DFT results

When RbKNa2I4 (P2/m) is calculated with r2SCAN shifted to the HSE06 gap with spin–orbit coupling, the direct absorption onset at α = 1 μm⁻¹ is 4.49 eV, the calculated onset energy in excess of the band gap E_g is 0.03 eV, the direct absorption onset at α = 10 μm⁻¹ is 5.57 eV, the α at 589 nm (direct transitions only) is 0.00 per μm and the ideal solar cell efficiency for a 0.5 μm thick absorber with direct absorption only is 0.0 %.
We ran DFT-HSE06 on Ce₃N₆PaTh₂ (C2/m) and found that its largest sphere-integrated Ce moment magnitude is 0.92 μB.
We ran DFT-PBEsol on a Ge-on-Ga substitution (GeGa) in GaPtSc (P31m) (substitution level 1/9) and found that its substitution energy E_sub is -0.10 eV.
We ran DFT-r2SCAN on AgBa₂CIr (P4/mmm) and found that its electric field gradient V_zz at C is -5.86 ×10²¹ V/m² and its η_Q(C) is 0.00.
We ran DFT-r2SCAN on B₃InO₆ (C2) and found that its electron DOS effective mass is 0.61 m0, its effective density of states at the conduction band edge at 300 K is 1.2e+19 cm⁻³, its splitting between the lowest and second-lowest conduction bands is 3.38 eV, its effective mass of holes is 3.1 m0, its hole DOS mass m_dh is 3.1 m0 and its effective DOS N_v (T = 300 K) is 1.4e+20 cm⁻³.
We ran r2SCAN+rVV10 with HSE06 band edges on R3̄m SmSI(0001) on a R3̄c Al₂O₃(0001) substrate (remark: 4f levels left out) and found that its valence band step from Al₂O₃ to SmSI is -0.365 eV and its conduction band step from Al₂O₃ to SmSI is -5.38 eV.
We ran DFT-PBEsol on SeSn₂Te (P4/mmm) and found that its average volume per atom is 28.7 Å^3/atom.
When Fr₂I₅NbSe (I4mm) is calculated with r2SCAN+D3(BJ)-ATM, the average volume per atom is 42.5 Å^3/atom.